Q: What does HSE06 give for La2MgRhO6 in P21/c?
A: The smallest principal electron effective mass is 2.0 mₑ, the maximum electron effective mass m*_e,max over all directions is 11 mₑ, the density-of-states mass of conduction electrons is 2.6 mₑ, the conduction band effective density of states N_c at room temperature is 1.1e+20 cm⁻³, the effective mass of a hole (m*_h) is 4.2 mₑ and the smallest eigenvalue of the hole effective mass tensor is 2.9 mₑ.

Task: estimate the HSE06 + spin-orbit coupling result for BiSb3Te6 in Cm.
Answer: smallest principal electron effective mass 0.086 mₑ, maximum electron effective mass m*_e,max over all directions 0.82 mₑ, density-of-states mass of conduction electrons 0.21 mₑ, conduction band effective density of states N_c at room temperature 2.4e+18 cm⁻³, effective mass of a hole (m*_h) 0.14 mₑ and smallest eigenvalue of the hole effective mass tensor 0.11 mₑ

Q: What does HSE06 + spin-orbit coupling give for Ba5Bi2O2 in P4/mmm?
A: The smallest principal electron effective mass is 0.081 mₑ, the maximum electron effective mass m*_e,max over all directions is 0.49 mₑ, the density-of-states mass of conduction electrons is 0.21 mₑ, the conduction band effective density of states N_c at room temperature is 2.5e+18 cm⁻³, the effective mass of a hole (m*_h) is 0.15 mₑ and the smallest eigenvalue of the hole effective mass tensor is 0.12 mₑ.